Al$_{2}$In$_{3}$SbSe$_{6}$ in C2/m, no. 12
functional: PBEsol
lowest optical-branch frequency at the BZ center (negative for an imaginary mode): 27.10 cm⁻¹

AlCd$_{3}$InS$_{6}$ in R3m, no. 160
functional: PET-OMat-S+D3(BJ) (machine-learned potential)
lowest optical-branch frequency at the BZ center (negative for an imaginary mode): 23.45 cm⁻¹

hR24-tungsten triboride in R$\bar{3}$m, no. 166
functional: SG4
lowest optical-branch frequency at the BZ center (negative for an imaginary mode): 192.3 cm⁻¹

CoRu$_{2}$Ta in P4/mmm, no. 123
functional: PET-OMat-S (machine-learned potential)
lowest optical-branch frequency at the BZ center (negative for an imaginary mode): 118.0 cm⁻¹